Calculated properties

With a learned potential, harmonic, on a structure that the potential relaxed and DFT didn't, we obtain for rhombohedral CaLaN2H (No. 160) a first phononic band gap edge ratio from a machine-learned interatomic potential (upper/lower, 1 when there is no gap) of 1.73, a zero-point vibrational energy (ZPVE) from a machine-learning interatomic potential of 98.4 meV atom⁻¹ and a vibrational entropy at 298 K from a machine-learning potential of 106.0 J/(mol K).